{"compound": "Cs3OsN3", "space_group": "P63/m", "method": "r²SCAN+rVV10", "calculated Eg^dir (with SOC) [eV]": 2.33}
{"compound": "AgPbZnCl5", "space_group": "C2/c", "method": "r²SCAN+rVV10", "calculated Eg^dir (with SOC) [eV]": 3.26}